Calculated properties

strontium iridium arsenide (Sr3Ir2As4) (C2/m, no. 12) by r2SCAN → colour CIELAB (L*) 71, colour CIELAB (a*) 3, colour CIELAB (b*) 4, colour CIELAB (C*) 5
TiCu2Al intermetallic (Fm-3m, no. 225), Zr_Cu, substituted fraction x = 1/16 by r²SCAN+D3(BJ)-ATM+SOC → density of states within about 0.4 eV of the Fermi level 0.502 states/eV per atom
Sc3Pt2Al intermetallic (Immm, no. 71) by HSE06 → elastic Debye temperature 284.8 K
ZnLa2MnO6 (R-3) by r²SCAN+rVV10 → largest spin moment on one atom 2.614 μB, orbital moment of the most magnetic element -0.018 μB